Within PBEsol, Cu2MnGeSe4 in I-42m is found to have a density of states N(E) averaged over approximately E_F ± 0.4 eV of 0.228 states/eV per atom, a spin polarization around the Fermi energy of 13.47 %, an isotropic shear modulus μ (Hill approximation) of 22.12 GPa, an isotropic Young's modulus in the Voigt–Reuss–Hill (VRH) scheme of 59.76 GPa, an elastic stiffness coefficient c11 of 84.95 GPa and an elastic stiffness coefficient c12 of 61.77 GPa.
Within AM05, La2Co3AgSi4 in C222, orthorhombic is found to have a density of states N(E) averaged over approximately E_F ± 0.4 eV of 0.773 states/eV per atom, a spin polarization around the Fermi energy of -6.07 % and a largest local magnetic moment (spin contribution) of 0.784 Bohr magnetons.
Within r2SCAN+D3(BJ), SnAu2H8 in P-1, triclinic (+1.6% uniaxial strain along [100]) (remark: doubtful: the average over energy may be far from the value at the Fermi level itself, and can even change the other way) is found to have a density of states N(E) averaged over approximately E_F ± 0.4 eV of 0.034 states/eV per atom.
Within HSE03, Sb substituting for As (9-fold site) in SrRh6As4 in P-6m2 (1 in 12) is found to have a density of states N(E) averaged over approximately E_F ± 0.4 eV of 0.388 states/eV per atom.
A neutral As self-interstitial (As_i) in MoAs in P3m1, trigonal (36-atom cell) was studied in r2SCAN+D3(BJ), where its density of states N(E) averaged over approximately E_F ± 0.4 eV equals 0.436 states/eV per atom.
ZrTiNi4 in Cmmm, orthorhombic was studied in r2SCAN, where its density of states N(E) averaged over approximately E_F ± 0.4 eV equals 0.866 states/eV per atom.
Ca3Ta2O3Se4 in P63, hexagonal was studied in r2SCAN (remark: doubtful: the average over energy may be far from the value at the Fermi level itself, and can even change the other way), where its density of states N(E) averaged over approximately E_F ± 0.4 eV equals 0.261 states/eV per atom.
Ga replacing Au (Ga_Au) in Pd2Au in I4/mmm, tetragonal (1 in 9) was studied in r2SCAN, where its density of states N(E) averaged over approximately E_F ± 0.4 eV equals 1.022 states/eV per atom.
cubic Ti2C was studied in MS-PBEl, where its density of states N(E) averaged over approximately E_F ± 0.4 eV equals 0.505 states/eV per atom.
Neutral antisite vanadium on the Cr sublattice in VCr4Al in F-43m, cubic (24-atom cell) was studied in HSE06, where its density of states N(E) averaged over approximately E_F ± 0.4 eV equals 0.362 states/eV per atom.
Within HSE06, Zr6CN4O in C2 is found to have a density of states N(E) averaged over approximately E_F ± 0.4 eV of 0.241 states/eV per atom.
A neutral Se vacancy (site 4 of 5) in TaSn2SSe5 in P3m1 (36-atom cell) was studied in r2SCAN+D3(BJ), where its density of states N(E) averaged over approximately E_F ± 0.4 eV equals 0.254 states/eV per atom.